formula; symmetry; case; theory; theoretical bandgap energy [eV]
Ni-Ag-In-Bi compound Ni₂Ag₂In₅Bi; P3m1; -1.5% biaxial strain in the (0001) plane; PBEsol+DMFT; 0.0
Cu₄S₃O; I4̄2m; at 2.5 GPa; TPSS; 0.0
Ca₁₂Bi₄PN₃; Im3̄m; -; hybrid DFT (HSE06); 0.9
zirconium vanadium carbide Zr₃VC₄; Cmmm; on the lattice of Zr3TaC4; BLYP; 0.0
Y-Ni-Sn compound YNiSn; P6̄2m; -; optPBE-vdW; 0.0
TiPdCu; I4mm; -; DFT (r2SCAN); 0.0
rubidium silver vanadium sulfide Rb₂AgVS₄; Fddd; -; revPBE; 1.4
Cd3Al2F12; Ia-3d; -; hybrid DFT (HSE06); 6.8
In3Al2PAs4; Imm2; -; r²SCAN+D3(BJ); 1.2
Cd₃Sn₂Se₂Te₃; R3m; on the lattice of Pb3Sn2Se2Te3; MS0; 0.0
Ti2Ge; P-62m; (10-10) surface, 17.9 Å film; DFT (LDA); 0.0
PbFBr; C2/m; -; hybrid DFT (HSE06); 4.0